{"compound": "Sc-Zn-Al compound ScZnAl", "space_group": "P6₃/mmc", "method": "r²SCAN", "formation energy relative to the convex hull [meV per atom]": 16, "E_coh per atom [eV per atom]": 3.50, "density of states at the Fermi energy [per eV per atom]": 0.56, "γ_bare [mJ/(mol K²)]": 3.99, "density [g/cm3]": 4.30}
{"compound": "RuSbP", "space_group": "P2₁/c", "method": "r²SCAN", "formation energy relative to the convex hull [meV per atom]": 102, "E_coh per atom [eV per atom]": 4.46, "density of states at the Fermi energy [per eV per atom]": 0.52, "γ_bare [mJ/(mol K²)]": 3.66, "density [g/cm3]": 7.53, "formation energy per atom including spin-orbit coupling [eV per atom]": -0.385}
{"compound": "Na₂I₃Br₆", "space_group": "C2/c", "method": "r²SCAN+rVV10", "formation energy relative to the convex hull [meV per atom]": 48, "E_coh per atom [eV per atom]": 2.06, "density of states at the Fermi energy [per eV per atom]": 0.33, "γ_bare [mJ/(mol K²)]": 8.5, "density [g/cm3]": 3.99, "formation energy per atom including spin-orbit coupling [eV per atom]": -0.656}
{"compound": "Th-Co compound Th₇Co₃", "space_group": "P6₃mc", "method": "r²SCAN", "formation energy relative to the convex hull [meV per atom]": 0.0, "E_coh per atom [eV per atom]": 5.72, "density of states at the Fermi energy [per eV per atom]": 1.11, "γ_bare [mJ/(mol K²)]": 26.3, "density [g/cm3]": 11.84, "formation energy per atom including spin-orbit coupling [eV per atom]": -0.156}
{"compound": "CuTi₁₆S₃₂ (copper titanium sulfide)", "space_group": "R3m", "method": "r²SCAN", "formation energy relative to the convex hull [meV per atom]": 8, "E_coh per atom [eV per atom]": 5.01, "density of states at the Fermi energy [per eV per atom]": 0.14, "γ_bare [mJ/(mol K²)]": 15.7, "density [g/cm3]": 3.23}
{"compound": "Ca₂ScRh₅Ge₂ (calcium scandium rhodium germanide)", "space_group": "P4/mbm", "method": "r²SCAN", "formation energy relative to the convex hull [meV per atom]": 73, "E_coh per atom [eV per atom]": 5.04, "density of states at the Fermi energy [per eV per atom]": 0.33, "γ_bare [mJ/(mol K²)]": 7.9, "density [g/cm3]": 7.59}
{"compound": "Hf-Zr-Au compound Hf₂ZrAu₆", "space_group": "C2/m", "method": "r²SCAN", "formation energy relative to the convex hull [meV per atom]": 54, "E_coh per atom [eV per atom]": 4.88, "density of states at the Fermi energy [per eV per atom]": 0.52, "γ_bare [mJ/(mol K²)]": 11.07, "density [g/cm3]": 16.05, "formation energy per atom including spin-orbit coupling [eV per atom]": -0.589}
{"compound": "La-Cu-Al compound La₃Cu₂Al₄", "space_group": "C2/m", "method": "r²SCAN", "formation energy relative to the convex hull [meV per atom]": 78, "E_coh per atom [eV per atom]": 4.14, "density of states at the Fermi energy [per eV per atom]": 0.64, "γ_bare [mJ/(mol K²)]": 13.59, "density [g/cm3]": 5.20}
{"compound": "Sr-Pd-Al compound Sr₃Pd₃Al₂", "space_group": "Pnma", "method": "r²SCAN", "formation energy relative to the convex hull [meV per atom]": 8, "E_coh per atom [eV per atom]": 3.79, "density of states at the Fermi energy [per eV per atom]": 0.38, "γ_bare [mJ/(mol K²)]": 7.20, "density [g/cm3]": 5.26}
{"compound": "AgGe₂TeSe₂", "space_group": "Cmc2₁", "method": "r²SCAN+rVV10", "formation energy relative to the convex hull [meV per atom]": 113, "E_coh per atom [eV per atom]": 3.28, "density of states at the Fermi energy [per eV per atom]": 0.40, "γ_bare [mJ/(mol K²)]": 5.70, "density [g/cm3]": 5.67, "formation energy per atom including spin-orbit coupling [eV per atom]": -0.074}
{"compound": "Sr₂Rh₅B₂ (strontium rhodium boride)", "space_group": "R3̄m", "method": "r²SCAN", "formation energy relative to the convex hull [meV per atom]": 0.0, "E_coh per atom [eV per atom]": 5.30, "density of states at the Fermi energy [per eV per atom]": 0.62, "γ_bare [mJ/(mol K²)]": 13.14, "density [g/cm3]": 8.38}
{"compound": "Pd-Cu-Bi compound Pd₆CuBi", "space_group": "P4/mmm", "method": "r²SCAN", "formation energy relative to the convex hull [meV per atom]": 39, "E_coh per atom [eV per atom]": 3.99, "density of states at the Fermi energy [per eV per atom]": 0.74, "γ_bare [mJ/(mol K²)]": 14.00, "density [g/cm3]": 12.05, "formation energy per atom including spin-orbit coupling [eV per atom]": -0.109}
{"compound": "Ca4AuAl", "space_group": "P21/m", "method": "r²SCAN", "formation energy relative to the convex hull [meV per atom]": 75, "E_coh per atom [eV per atom]": 2.92, "density of states at the Fermi energy [per eV per atom]": 0.68, "γ_bare [mJ/(mol K²)]": 9.60, "density [g/cm3]": 3.54, "formation energy per atom including spin-orbit coupling [eV per atom]": -0.368}
{"compound": "V₃AlC (vanadium aluminum carbide)", "space_group": "Pnma", "method": "r²SCAN", "formation energy relative to the convex hull [meV per atom]": 119, "E_coh per atom [eV per atom]": 5.43, "density of states at the Fermi energy [per eV per atom]": 0.74, "γ_bare [mJ/(mol K²)]": 8.75, "density [g/cm3]": 5.24}
{"compound": "SrMg₂AuGe (strontium magnesium gold germanide)", "space_group": "I4mm", "method": "r²SCAN", "formation energy relative to the convex hull [meV per atom]": 8, "E_coh per atom [eV per atom]": 3.12, "density of states at the Fermi energy [per eV per atom]": 0.36, "γ_bare [mJ/(mol K²)]": 4.25, "density [g/cm3]": 5.78, "formation energy per atom including spin-orbit coupling [eV per atom]": -0.631}
{"compound": "ScNb₃C₄ (scandium niobium carbide)", "space_group": "Cmmm", "method": "r²SCAN", "formation energy relative to the convex hull [meV per atom]": 0.0, "E_coh per atom [eV per atom]": 7.45, "density of states at the Fermi energy [per eV per atom]": 0.29, "γ_bare [mJ/(mol K²)]": 5.52, "density [g/cm3]": 6.74}
{"compound": "Mg-Zr-Ir compound Mg₃ZrIr₄", "space_group": "P4/mmm", "method": "r²SCAN", "formation energy relative to the convex hull [meV per atom]": 7, "E_coh per atom [eV per atom]": 5.53, "density of states at the Fermi energy [per eV per atom]": 0.32, "γ_bare [mJ/(mol K²)]": 6.00, "density [g/cm3]": 12.52, "formation energy per atom including spin-orbit coupling [eV per atom]": -0.589}
{"compound": "YCo₂GeN", "space_group": "Cmcm", "method": "r²SCAN", "formation energy relative to the convex hull [meV per atom]": 121, "E_coh per atom [eV per atom]": 5.15, "density of states at the Fermi energy [per eV per atom]": 0.47, "γ_bare [mJ/(mol K²)]": 5.55, "density [g/cm3]": 7.33}
{"compound": "La-Zn-In compound La₃Zn₃In₂", "space_group": "Cmcm", "method": "r²SCAN", "formation energy relative to the convex hull [meV per atom]": 48, "E_coh per atom [eV per atom]": 3.12, "density of states at the Fermi energy [per eV per atom]": 0.63, "γ_bare [mJ/(mol K²)]": 11.84, "density [g/cm3]": 6.73}
{"compound": "Sr-Mg-In compound SrMg₂In₃", "space_group": "P6₃/mmc", "method": "r²SCAN", "formation energy relative to the convex hull [meV per atom]": 108, "E_coh per atom [eV per atom]": 2.34, "density of states at the Fermi energy [per eV per atom]": 0.48, "γ_bare [mJ/(mol K²)]": 6.78, "density [g/cm3]": 4.97}
{"compound": "NiSnAs (nickel tin arsenide)", "space_group": "Pmn2₁", "method": "r²SCAN", "formation energy relative to the convex hull [meV per atom]": 30, "E_coh per atom [eV per atom]": 3.79, "density of states at the Fermi energy [per eV per atom]": 0.28, "γ_bare [mJ/(mol K²)]": 2.01, "density [g/cm3]": 7.64, "formation energy per atom including spin-orbit coupling [eV per atom]": -0.198}
{"compound": "Ba-Sr-Ag compound BaSr₂Ag₉", "space_group": "R3̄m", "method": "r²SCAN", "formation energy relative to the convex hull [meV per atom]": 38, "E_coh per atom [eV per atom]": 2.82, "density of states at the Fermi energy [per eV per atom]": 0.45, "γ_bare [mJ/(mol K²)]": 12.7, "density [g/cm3]": 7.62}
{"compound": "Hf-Co-Ni compound Hf₃CoNi₂", "space_group": "P4/mmm", "method": "r²SCAN", "formation energy relative to the convex hull [meV per atom]": 82, "E_coh per atom [eV per atom]": 5.91, "density of states at the Fermi energy [per eV per atom]": 0.62, "γ_bare [mJ/(mol K²)]": 8.82, "density [g/cm3]": 12.46, "formation energy per atom including spin-orbit coupling [eV per atom]": -0.400}
{"compound": "LaYMg17", "space_group": "R3m", "method": "r²SCAN", "formation energy relative to the convex hull [meV per atom]": 9, "E_coh per atom [eV per atom]": 2.01, "density of states at the Fermi energy [per eV per atom]": 0.40, "γ_bare [mJ/(mol K²)]": 17.9, "density [g/cm3]": 2.30}
{"compound": "La3ZnGa3", "space_group": "C2/m", "method": "r²SCAN", "formation energy relative to the convex hull [meV per atom]": 15, "E_coh per atom [eV per atom]": 3.76, "density of states at the Fermi energy [per eV per atom]": 0.57, "γ_bare [mJ/(mol K²)]": 9.38, "density [g/cm3]": 6.40}
{"compound": "Zn-Ga-Sn compound Zn₂GaSn", "space_group": "I4̄2d", "method": "r²SCAN", "formation energy relative to the convex hull [meV per atom]": 112, "E_coh per atom [eV per atom]": 2.15, "density of states at the Fermi energy [per eV per atom]": 0.32, "γ_bare [mJ/(mol K²)]": 3.04, "density [g/cm3]": 6.55, "formation energy per atom including spin-orbit coupling [eV per atom]": 0.112}
{"compound": "Nb-Fe-Rh-Pt compound NbFeRhPt", "space_group": "Pmmm", "method": "r²SCAN", "formation energy relative to the convex hull [meV per atom]": 27, "E_coh per atom [eV per atom]": 6.04, "density of states at the Fermi energy [per eV per atom]": 0.34, "γ_bare [mJ/(mol K²)]": 3.20, "density [g/cm3]": 12.78, "formation energy per atom including spin-orbit coupling [eV per atom]": -0.480}
{"compound": "Mg-Cu-Zn compound MgCu₅Zn₄", "space_group": "P4/mmm", "method": "r²SCAN", "formation energy relative to the convex hull [meV per atom]": 33, "E_coh per atom [eV per atom]": 2.81, "density of states at the Fermi energy [per eV per atom]": 0.24, "γ_bare [mJ/(mol K²)]": 5.8, "density [g/cm3]": 7.74}
{"compound": "K₃Li₂GaF₉ (potassium lithium gallium fluoride)", "space_group": "P3̄m1", "method": "r²SCAN", "formation energy relative to the convex hull [meV per atom]": 30, "E_coh per atom [eV per atom]": 3.98, "density of states at the Fermi energy [per eV per atom]": 0.20, "γ_bare [mJ/(mol K²)]": 7.0, "density [g/cm3]": 3.31}
{"compound": "Zr₂TiPd₄As₄ (zirconium titanium palladium arsenide)", "space_group": "Pm", "method": "r²SCAN", "formation energy relative to the convex hull [meV per atom]": 18, "E_coh per atom [eV per atom]": 4.85, "density of states at the Fermi energy [per eV per atom]": 0.14, "γ_bare [mJ/(mol K²)]": 3.6, "density [g/cm3]": 8.10}
{"compound": "VCo5Pt6", "space_group": "Immm", "method": "r²SCAN", "formation energy relative to the convex hull [meV per atom]": 16, "E_coh per atom [eV per atom]": 5.45, "density of states at the Fermi energy [per eV per atom]": 0.47, "γ_bare [mJ/(mol K²)]": 13.3, "density [g/cm3]": 15.51, "formation energy per atom including spin-orbit coupling [eV per atom]": -0.244}
{"compound": "Mg6InGa5", "space_group": "Immm", "method": "r²SCAN", "formation energy relative to the convex hull [meV per atom]": 45, "E_coh per atom [eV per atom]": 2.36, "density of states at the Fermi energy [per eV per atom]": 0.33, "γ_bare [mJ/(mol K²)]": 9.2, "density [g/cm3]": 4.40}